| Formula | Symmetry | Theory | Result |
|---|---|---|---|
| Be2SnSiAs4 | I-4 | DFT-LDA | unit cell volume (16 atoms) 317.3 Å³; volume per atom 19.83 Å³ |
| Sr₈N₄O | F-43m | MACE-MPA-0+D3(BJ) (machine-learned potential) | unit cell volume 1251 Å³; number of atoms in the cell 52 |
| EuZnGeS₄ | Fddd | HSE06+D3 | unit-cell volume 4941 Å³; number of atoms in the cell 224 |
| YLi₅F₈ | I-4m2 | r²SCAN+SOC | conventional cell volume (Z = 2) 278.5 Å³ |
| TiW₂NbCo₈ | P3m1 | r2SCAN meta-GGA | unit cell volume (Z = 1) 149.7 Å³ |
| MgIn₂Ga | P2₁/m | r2SCAN meta-GGA | unit cell volume (Z = 12) 1115 Å³ |
| Mg₅ZnO₆ | P-3m1 | DFT (PBEsol) | unit cell volume 113.0 Å³; number of formula units Z 1 |
| cubic antiperovskite Ba₃SbN | Pm-3m | r2SCAN meta-GGA | volume of the conventional unit cell (5 atoms) 167.4 Å³ |
| BaMoAsO₆ | P312 | SevenNet-l3i5 (machine-learned potential) | cell volume (9 atoms) 135.9 Å³; volume per atom 15.10 Å³ |
| Ti₅Co₆Al | Immm | r2SCAN meta-GGA | conventional cell volume 312.7 Å³; number of atoms in the cell 24 |
| NaLiTa2S6 | Cmmm | TPSS | volume of the unit cell 408.8 Å³; number of atoms in the cell 20 |
| Th6ZnGe2 | I4/mcm | r2SCAN meta-GGA | unit-cell volume (36 atoms) 998.3 Å³; volume per atom 27.73 Å³ |